According to r2SCAN meta-GGA, SrHf$_4$(AsO$_4$)$_6$ (R$\bar{3}$) has a bulk modulus (K) of 47.2 GPa.

When GaSb (zincblende, F-43m) is measured, the bulk modulus is 56.3 GPa. At the r2SCAN+rVV10 level, wurtzite gallium antimonide shows a bulk modulus (K) of 55.8 GPa.

According to r2SCAN+rVV10, SnSbSe (R-3m) has a bulk modulus (K) of 25.7 GPa.

At the r2SCAN+rVV10 level, C$_{11}$H$_9$CeN$_2$O$_7$ (P$\bar{1}$) shows a bulk modulus (K) of 24.1 GPa.

At the r2SCAN+rVV10 level, La$_3$AsPO (P2$_1$/m) shows a bulk modulus (K) of 61.1 GPa.